Simulation summary

Formula, Space group, Case, Functional, Result
Al2PSb, "Pmc2_1, orthorhombic", "+2.4% [001] uniaxial strain, lateral dimensions fixed", r2SCAN meta-GGA, lowest optical phonon at the zone centre (negative if imaginary) 60.79 cm⁻¹
CaMg5P4, "P-3m1, trigonal", +2.4% equibiaxial strain in (0001), r2SCAN meta-GGA, lowest optical phonon at the zone centre (negative if imaginary) 85.74 cm⁻¹; mean electronic relative permittivity 7.494; long-wavelength refractive index (mean over directions) 2.737; birefringence (extraordinary less ordinary index) 0.055
Mo3Ir, Pm-3n, at 7.5 GPa, BEEF-vdW, lowest optical phonon at the zone centre (negative if imaginary) 88.56 cm⁻¹
SrGeS2, "R-3m, rhombohedral", -, PET-OMat-S (machine-learned potential), lowest optical phonon at the zone centre (negative if imaginary) -40.54 cm⁻¹
In7P5Sb2, "R3m, rhombohedral", -, DFT (PBEsol), lowest optical phonon at the zone centre (negative if imaginary) 22.28 cm⁻¹; mean lattice thermal conductivity at 300 K 9.995 W/(m K); lattice thermal conductivity across the c axis at 300 K 11.29 W/(m K); lattice thermal conductivity along the c axis at 300 K 7.398 W/(m K); mean lattice thermal conductivity at 300 K with a single isotope of each element 10.03 W/(m K)
Li2CdI4, "P-42m, tetragonal", "under biaxial strain of +2.4% in the (001) plane, other dimensions fixed", DFT-LDA, lowest optical phonon at the zone centre (negative if imaginary) 38.51 cm⁻¹; mean electronic relative permittivity 3.983; long-wavelength refractive index (mean over directions) 1.996; birefringence (extraordinary less ordinary index) -0.007
Mo2O3, "R-3c, rhombohedral", "ε_[11-20] = +0.5%, uniaxial", DFT (PBEsol), lowest optical phonon at the zone centre (negative if imaginary) 242.4 cm⁻¹
Rb2PbCd2Se4, "C2/m, monoclinic", "ε_[010] = +1%, uniaxial", r2SCAN meta-GGA, lowest optical phonon at the zone centre (negative if imaginary) 32.62 cm⁻¹; mean electronic relative permittivity 5.630; long-wavelength refractive index (mean over directions) 2.373